YbFeF6 [R-3, rhombohedral] by r²SCAN+U => hole mass (in the ab plane) 17 m_e, hole mass (along c) 16 m_e
Pd3B(110) (Pnma) deposited on sodium bromide (100) (Fm-3m) by r²SCAN+rVV10 with HSE06 band edges (remark: this method failed a lab check: a barrier's change between two metals on one substrate) => electron barrier 2.08 eV, hole barrier 3.25 eV
HfTaCo2 [Cmcm, orthorhombic] by r2SCAN meta-GGA => site moments (Hf) -0.10 μB, site moments (Ta) 0.18 μB, site moments (Co) 1.55 μB
Y6MoO12 [R-3, rhombohedral] by r²SCAN+D3(BJ) (remark: doubtful: the result may have an error that comes from the set-up or the analysis) => mean electron mass 6.26 electron masses
Rb4OBr2 [I4/mmm, tetragonal] by AFQMC on cohesion (against r²SCAN+rVV10) => correction by AFQMC to the cohesive energy -0.07 eV per atom
Cu2GaAlO4 [Pmma] by r2SCAN meta-GGA (remark: doubtful) => hole mass (harmonic mean over directions) 2.020 m_e
palladium(111)–titanium disilicide (001) (C54 type) interface by r²SCAN+rVV10 => spacing 2.10 Å
ordered Ge0.25Si0.75 [Cmcm, orthorhombic], -0.75% biaxial strain in the (001) plane by r²SCAN0 => calculated band gap 1.8 eV
Tl(0001) on V-ended VB2(0001) (aluminium diboride structure) by r²SCAN+rVV10 => work of separation 2.54 J/m², work of adhesion (at most twice the metal's surface energy) 0.94 J/m², contact angle 0 degrees, spacing 2.41 Å
cubic perovskite RbCaH3 by r2SCAN meta-GGA => vibrational free energy (50 K) 88 meV/atom, vibrational free energy (100 K) 85 meV/atom, vibrational free energy (200 K) 73 meV/atom, vibrational free energy (298 K) 54 meV/atom, vibrational free energy (600 K) -36 meV/atom, vibrational free energy (1000 K) -206 meV/atom
Ag10Zn2AsP [I4/mmm, tetragonal] by HSE12s => density of states within about 0.4 eV of the Fermi level 0.234 states/eV per atom, energy of mixing from Ag5ZnP and Ag5ZnAs in the P4/mmm structure 0.067 meV/atom
MgNi2P [Pnma, orthorhombic] by r2SCAN meta-GGA => mean phonon frequency (Mg) 241 cm-1, mean phonon frequency (Ni) 183 cm-1, mean phonon frequency (P) 330 cm-1
BiGaAl2O6(110) slab [C2/c, monoclinic], O-terminated, with Bi beneath, from the bulk band edges by HSE06 hybrid DFT => surface ionization energy 6.8 eV
Zr4CoNi [I422] by r2SCAN meta-GGA => density 7.33 g/cm³, energy above competing phases 32 meV/atom, cohesive energy 5.58 eV/atom, states at Fermi level 1.02 per eV per atom
La4Ni2Cu [Cc] by r2SCAN meta-GGA => nearest neighbours (Ni–Cu) 2.61 Å, nearest neighbours (La–Ni) 2.63 Å
IrPd2Al8 [C2/m, monoclinic] by r2SCAN meta-GGA => resistivity times mean free path along worst axis 26.3 ×10⁻¹⁶ Ω m²